Computed values

* Y₈NiPd₂ (space group C2/m, No. 12): r2SCAN C44 27.5 GPa, C55 15.4 GPa, C66 27.1 GPa, C15 -2.4 GPa, C25 0.7 GPa, C35 -9.8 GPa
* CaMg₂WN₄ (space group Pmn2₁, No. 31): r2SCAN C44 50.7 GPa, C55 71.7 GPa, C66 64.2 GPa
* Ca2P2O7 (space group C2/m): r2SCAN C46 25.2 GPa
* Ca₄MgF₁₀ (space group I4/m, No. 87): r2SCAN C16 19.9 GPa
* Nb2Mn3Ge (space group R-3m): r2SCAN C11 266 GPa, C12 57.0 GPa, C13 49.0 GPa, C33 300 GPa, C44 101 GPa, C14 -0.3 GPa
* IrPtGe6S2 (space group P-1): r2SCAN C44 30.3 GPa, C55 52.7 GPa, C66 42.8 GPa, C14 -0.7 GPa, C15 -0.4 GPa, C16 -2.6 GPa
* Mg2ZrIr (space group F-43m): r2SCAN C11 150 GPa, C12 99.7 GPa, C44 50.9 GPa
* C₁₆H₁₆CdN₆O₈ (space group P1̄, No. 2): r2SCAN+rVV10 C24 19.9 GPa, C25 -0.1 GPa, C26 0.7 GPa, C34 7.8 GPa, C35 -2.5 GPa, C36 1.8 GPa
* groutite (manganese(III) oxyhydroxide): r2SCAN+U C11 142 GPa, C12 54.2 GPa, C13 45.8 GPa, C22 333 GPa, C23 48.8 GPa, C33 152 GPa
* Fe2NiAl3 (space group Pmmm): r2SCAN C11 282 GPa, C12 75.8 GPa, C13 97.6 GPa, C22 206 GPa, C23 123 GPa, C33 145 GPa
* TiIrGe (space group Pnma): r2SCAN C44 73.4 GPa, C55 91.0 GPa, C66 84.0 GPa
* Ba2AgZn3 (space group Cm): r2SCAN C46 4.5 GPa
* LaMg₂Rh₂ (space group P4/mbm, No. 127): r2SCAN C11 123 GPa, C12 118 GPa, C13 51.8 GPa, C33 135 GPa, C44 35.3 GPa, C66 45.6 GPa
* MgPd2Te (space group P4/mmm): r2SCAN C11 140 GPa, C12 84.4 GPa, C13 94.2 GPa, C33 155 GPa, C44 27.0 GPa, C66 39.2 GPa
* NiTeO₄ (space group P2₁/c, No. 14): r2SCAN+U C46 -45.9 GPa
* HfTiZn₂ (space group P4/mmm, No. 123): r2SCAN C11 158 GPa, C12 109 GPa, C13 106 GPa, C33 166 GPa, C44 97.0 GPa, C66 97.3 GPa
* C₂₆H₂₂CuN₄O₁₀ (space group P1̄, No. 2): r2SCAN+rVV10 C44 6.8 GPa, C55 10.0 GPa, C66 6.2 GPa, C14 0.7 GPa, C15 -5.6 GPa, C16 -3.9 GPa
* ZrCo₃B (space group Pm3̄m, No. 221): r2SCAN C11 403 GPa, C12 87.1 GPa, C44 70.0 GPa
* TiNiRhCu (space group Pmmm, No. 47): r2SCAN C44 124 GPa, C55 131 GPa, C66 122 GPa
* copper phosphate (space group P1̄, No. 2): r2SCAN C24 17.8 GPa, C25 11.3 GPa, C26 -38.9 GPa, C34 42.7 GPa, C35 25.1 GPa, C36 -11.7 GPa
* Na₂HgPb (space group Cmcm, No. 63): r2SCAN C11 38.9 GPa, C12 7.8 GPa, C13 6.2 GPa, C22 34.6 GPa, C23 15.1 GPa, C33 35.1 GPa
* fcc rhodium monohydride: r2SCAN C11 340 GPa, C12 193 GPa, C44 104 GPa
* Ba₂Au₄GaGe₃ (space group P4̄m2, No. 115): r2SCAN C11 119 GPa, C12 39.0 GPa, C13 60.5 GPa, C33 107 GPa, C44 39.3 GPa, C66 22.1 GPa
* Rb₂PtAs₂ (space group Cmcm, No. 63): r2SCAN+rVV10 C44 15.1 GPa, C55 8.9 GPa, C66 15.6 GPa